ZrVW in Imma
functional: GGA-PBEsol
conventional cell volume (Z = 4): 204.4 Å³

Mg2BeP2 in I41/acd
functional: r²SCAN
conventional cell volume (160 atoms): 2819 Å³

MgHgW2O8 in P2
functional: CHGNet 0.3.0 (machine-learned potential)
cell volume V (12 atoms): 153.2 Å³

In2Al2NSb3 in R3m
functional: GGA-PBE
cell volume V (hexagonal axes): 673.3 Å³
number of atoms in the cell: 24
volume per atom: 28.05 Å³

MnPtPdNi in Pmmm
functional: PW91
unit cell volume: 55.93 Å³
number of formula units Z: 1

KScPb2Se6 in Amm2
functional: GGA-PBEsol
unit cell volume (20 atoms): 647.2 Å³
volume per atom: 32.36 Å³

Zr3SnGeC3 in R3m
functional: PET-MAD-S 1.6 (machine-learned potential)
cell volume (hexagonal axes): 423.4 Å³
number of atoms in the cell: 24

Ru2AgP3 in Pnma
functional: r²SCAN+rVV10
volume of the unit cell (24 atoms): 358.1 Å³

hexagonal ZnTiO3
functional: HSE
volume of the conventional unit cell (hexagonal axes, 30 atoms): 310.5 Å³

YNi2B2C in I4/mmm
functional: GGA-PBE
unit cell volume (12 atoms): 130.9 Å³

CoMn in P4/mmm
functional: LDA
unit cell volume (Z = 1): 19.67 Å³
volume per atom: 9.835 Å³

trigonal V6C5
functional: r²SCAN
volume of the unit cell (Z = 3): 320.1 Å³

NaPbVO4 in P21/m
functional: r²SCAN+rVV10
unit cell volume (Z = 2): 213.6 Å³

LiYTe2 in R3m
functional: HSE06+D3(BJ)
cell volume V (hexagonal axes, Z = 3): 409.3 Å³
volume per atom: 34.11 Å³

tetragonal LaOCl in P4/nmm
functional: GGA-PBEsol
unit cell volume (Z = 2): 113.3 Å³

Rb2BaHgSb2 in Pmc21
functional: r²SCAN+rVV10
unit cell volume (Z = 2): 459.5 Å³

Ta2NbSiC4 in P3m1
functional: GGA-PBEsol
unit cell volume: 104.1 Å³
number of formula units Z: 1
volume per atom: 13.01 Å³

PbLu2S4 in Pnma
functional: r²SCAN+rVV10
volume of the unit cell (Z = 4): 653.0 Å³

YbAuSn in Imm2
functional: r²SCAN
cell volume V: 843.1 Å³
number of atoms in the cell: 36

Ag2Si in Immm
functional: LDA
cell volume V: 93.52 Å³
number of atoms in the cell: 6

CaRh3InGe in P-6m2
functional: PET-MAD-S 1.6 (machine-learned potential)
unit cell volume (6 atoms): 111.7 Å³
volume per atom: 18.61 Å³

La2Ni2O5 in C2/c
functional: HSE
unit-cell volume (36 atoms): 457.6 Å³

Li3AuSe2 in R-3c
functional: GGA-PBEsol
volume of the unit cell (hexagonal axes): 686.4 Å³
number of atoms in the cell: 36
volume per atom: 19.07 Å³

CuPdNi2Ge2 in P4mm
functional: r²SCAN
unit cell volume: 80.25 Å³
number of formula units Z: 1